With DFT-r2SCAN, we obtain for CaRu2Ge2 (I4/mmm, #139) a mean Bader basin volume (Ca) of 13.5 Å³, a mean Bader basin volume (Ru) of 20.1 Å³ and a mean Bader basin volume (Ge) of 18.2 Å³.
Calculations on LaYSc6 (P-6m2) with DFT-r2SCAN yield a mean Bader basin volume (La) of 33.1 Å³, a mean Bader basin volume (Y) of 24.9 Å³ and a mean Bader basin volume (Sc) of 25.9 Å³.
With r²SCAN+rVV10, we obtain for PdV2Se2S4 (C2/m) a mean Bader basin volume (Pd) of 17.0 Å³, a mean Bader basin volume (V) of 8.6 Å³, a mean Bader basin volume (Se) of 23.9 Å³ and a mean Bader basin volume (S) of 21.0 Å³.
Calculations on HfPd5Al (P4/mmm, #123) with DFT-r2SCAN yield a mean Bader basin volume (Hf) of 12.5 Å³, a mean Bader basin volume (Pd) of 18.6 Å³ and a mean Bader basin volume (Al) of 5.7 Å³.
With DFT-r2SCAN, we obtain for Mg2NiIrGe2 (Ibam, #72) a mean Bader basin volume (Mg) of 6.3 Å³, a mean Bader basin volume (Ni) of 13.9 Å³, a mean Bader basin volume (Ir) of 22.0 Å³ and a mean Bader basin volume (Ge) of 24.9 Å³.
With DFT-r2SCAN, we obtain for La2Bi2OS4F (P-4m2, #115) a mean Bader basin volume (La) of 19.3 Å³, a mean Bader basin volume (Bi) of 23.9 Å³, a mean Bader basin volume (O) of 13.5 Å³, a mean Bader basin volume (S) of 27.4 Å³ and a mean Bader basin volume (F) of 11.2 Å³.
With DFT-r2SCAN, we obtain for La12YAl3 (P4/mmm) a mean Bader basin volume (La) of 31.2 Å³, a mean Bader basin volume (Y) of 32.5 Å³ and a mean Bader basin volume (Al) of 36.7 Å³.
With r²SCAN+rVV10, we obtain for C16H13BrOS (Cc, #9) a mean Bader basin volume (C) of 10.5 Å³, a mean Bader basin volume (H) of 6.1 Å³, a mean Bader basin volume (O) of 19.2 Å³, a mean Bader basin volume (S) of 26.8 Å³ and a mean Bader basin volume (Br) of 37.9 Å³.
With DFT-r2SCAN, we obtain for Co9S8 (Fm-3m) a mean Bader basin volume (Co) of 10.3 Å³ and a mean Bader basin volume (S) of 17.1 Å³.
With r²SCAN+U, we obtain for ZrVO4 (C2/m) a mean Bader basin volume (Zr) of 10.6 Å³, a mean Bader basin volume (V) of 7.3 Å³ and a mean Bader basin volume (O) of 14.9 Å³.
With DFT-r2SCAN, we obtain for Y3Zn (Cmcm, #63) a mean Bader basin volume (Y) of 24.6 Å³ and a mean Bader basin volume (Zn) of 35.7 Å³.
Calculations on RbMo6Se7 (R-3, #148) with DFT-r2SCAN yield a mean Bader basin volume (Rb) of 29.9 Å³, a mean Bader basin volume (Mo) of 14.4 Å³ and a mean Bader basin volume (Se) of 30.9 Å³.
With DFT-r2SCAN, we obtain for AgAu2 (Immm) a mean Bader basin volume (Ag) of 15.5 Å³ and a mean Bader basin volume (Au) of 18.4 Å³.
With DFT-r2SCAN, we obtain for BiHfSnO6 (P42nm, #102) a mean Bader basin volume (Bi) of 15.3 Å³, a mean Bader basin volume (Hf) of 10.2 Å³, a mean Bader basin volume (Sn) of 10.1 Å³ and a mean Bader basin volume (O) of 14.0 Å³.
With DFT-r2SCAN, we obtain for Sr2Ir3AuGe4 (P-4m2, #115) a mean Bader basin volume (Sr) of 17.2 Å³, a mean Bader basin volume (Ir) of 24.1 Å³, a mean Bader basin volume (Au) of 22.2 Å³ and a mean Bader basin volume (Ge) of 16.3 Å³.
Calculations on K2Cu2HfTe4 (C222, #21) with r²SCAN+rVV10 yield a mean Bader basin volume (K) of 22.5 Å³, a mean Bader basin volume (Cu) of 16.9 Å³, a mean Bader basin volume (Hf) of 16.2 Å³ and a mean Bader basin volume (Te) of 43.1 Å³.
With DFT-r2SCAN, we obtain for MgPd15Sb4 (P4/mmm, #123) a mean Bader basin volume (Mg) of 5.5 Å³, a mean Bader basin volume (Pd) of 16.5 Å³ and a mean Bader basin volume (Sb) of 17.1 Å³.
Calculations on Pd3Cu2Ga (Cmmm, #65) with DFT-r2SCAN yield a mean Bader basin volume (Pd) of 15.9 Å³, a mean Bader basin volume (Cu) of 11.2 Å³ and a mean Bader basin volume (Ga) of 11.1 Å³.
Calculations on LiCu2BP2O8(OH)2 (C2/c) with r²SCAN+U yield a mean Bader basin volume (Li) of 3.1 Å³, a mean Bader basin volume (Cu) of 9.6 Å³, a mean Bader basin volume (H) of 2.2 Å³, a mean Bader basin volume (B) of 1.1 Å³, a mean Bader basin volume (P) of 2.8 Å³ and a mean Bader basin volume (O) of 14.0 Å³.
With r²SCAN+rVV10, we obtain for C11H11CaNO7 (P-1, #2) a mean Bader basin volume (Ca) of 11.8 Å³, a mean Bader basin volume (C) of 8.7 Å³, a mean Bader basin volume (O) of 16.4 Å³, a mean Bader basin volume (N) of 11.6 Å³ and a mean Bader basin volume (H) of 5.3 Å³.
With r²SCAN+rVV10, we obtain for CaPb5Te6 (C2/m, #12) a mean Bader basin volume (Ca) of 15.2 Å³, a mean Bader basin volume (Pb) of 27.5 Å³ and a mean Bader basin volume (Te) of 42.4 Å³.
With DFT-r2SCAN, we obtain for TiTaNb4 (C2/m) a mean Bader basin volume (Ti) of 12.4 Å³, a mean Bader basin volume (Ta) of 19.7 Å³ and a mean Bader basin volume (Nb) of 18.7 Å³.
With r²SCAN+rVV10, we obtain for Rb3SnS3 (C2/m) a mean Bader basin volume (Rb) of 29.6 Å³, a mean Bader basin volume (Sn) of 21.2 Å³ and a mean Bader basin volume (S) of 39.6 Å³.
With DFT-r2SCAN, we obtain for ordered Sr1.25Ca0.75Si (Pm, #6) a mean Bader basin volume (Sr) of 22.9 Å³, a mean Bader basin volume (Ca) of 16.4 Å³ and a mean Bader basin volume (Si) of 52.2 Å³.
With DFT-r2SCAN, we obtain for ScRu6Ge6 (P6/mmm, #191) a mean Bader basin volume (Sc) of 11.4 Å³, a mean Bader basin volume (Ru) of 16.3 Å³ and a mean Bader basin volume (Ge) of 15.3 Å³.
With r²SCAN+U+rVV10, we obtain for Rb2KMn3Br9 (R-3m, #166) a mean Bader basin volume (Rb) of 29.8 Å³, a mean Bader basin volume (K) of 24.8 Å³, a mean Bader basin volume (Mn) of 11.7 Å³ and a mean Bader basin volume (Br) of 37.3 Å³.
Calculations on Fe10O11F9 (P1, #1) with r²SCAN+U yield a mean Bader basin volume (Fe) of 7.6 Å³, a mean Bader basin volume (O) of 12.8 Å³ and a mean Bader basin volume (F) of 12.2 Å³.
With DFT-r2SCAN, we obtain for CoSnAs (Pmn21) a mean Bader basin volume (Co) of 12.8 Å³, a mean Bader basin volume (Sn) of 20.9 Å³ and a mean Bader basin volume (As) of 19.5 Å³.
Calculations on GdAtCl2 (C2/m, #12) with r²SCAN+rVV10 yield a mean Bader basin volume (Gd) of 17.2 Å³, a mean Bader basin volume (At) of 56.6 Å³ and a mean Bader basin volume (Cl) of 34.1 Å³.
Calculations on CaRhAg (Imma, #74) with DFT-r2SCAN yield a mean Bader basin volume (Ca) of 13.8 Å³, a mean Bader basin volume (Rh) of 23.1 Å³ and a mean Bader basin volume (Ag) of 21.1 Å³.
Calculations on TiTaMo4 (Cmmm, #65) with DFT-r2SCAN yield a mean Bader basin volume (Ti) of 10.1 Å³, a mean Bader basin volume (Ta) of 16.4 Å³ and a mean Bader basin volume (Mo) of 17.4 Å³.
With DFT-r2SCAN, we obtain for TaCrGa (Imma, #74) a mean Bader basin volume (Ta) of 17.1 Å³, a mean Bader basin volume (Cr) of 12.5 Å³ and a mean Bader basin volume (Ga) of 14.9 Å³.